At the HSE level, wurtzite ZnO (-1% (0001) biaxial strain) shows a calculated band gap of 2.5 eV. In the lab, unstrained ZnO (hexagonal, P63mc) shows a band gap of 3.3 eV.
At the HSE level, HgUO4 (R-3m) shows a calculated band gap of 3.2 eV.
According to HSE, ZnHgGeSe4 (I-4) has a calculated band gap of 1.6 eV.
According to r²SCAN, Ba2Fr2SbAs (Pmma) has a calculated band gap of 1.0 eV.
At the GGA-PBEsol level, Al2CuTi (P-6m2) shows a calculated band gap of 0.0 eV.
At the HSE06@PBE level, rhombohedral LaAlO3 (R-3c) shows a calculated band gap of 5.9 eV. When it is measured, the band gap is 5.6 eV (perovskite).
At the WC level, PtFeGe2 (P2_1) (+2.4% (001) biaxial strain) shows a calculated band gap of 0.0 eV.
At the GW (G₀W₀@PBE) level, RbBr (Fm-3m) (with the lattice vectors of KBr) shows a calculated band gap of 7.2 eV. In experiments on unstrained RbBr (rocksalt, Fm-3m), the band gap is 7.4 eV.